Computed values

triclinic C14H10N4O6S (P-1, no. 2) | r2SCAN+rVV10 | energy above hull 536 meV/atom | cohesive energy 4.90 eV/atom | density 1.69 g/cm³
GaAs/ZnSe (substrate: Ge(110)) | HSE06 + SOC | hole barrier from the first layer into the second 0.956 eV | calculated first layer's gap 1.31 eV | calculated second layer's gap 2.32 eV [expt.: the interface of GaAs with ZnSe: valence band offset 0.94 eV (GaAs's edge is the higher, (110) face, ZnSe grown on GaAs, XPS)]
BaTe3 (001) (P-42_1m)/PbTiO3 (100) (P4mm) interface | r2SCAN+rVV10 | work of separation 0.28 J/m² | shortest distance across 3.05 Å | interface dipole -0.62 eV
orthorhombic LaYTe3 (lanthanum yttrium telluride) (Cmcm, no. 63) | r2SCAN+rVV10 | bulk modulus 53 GPa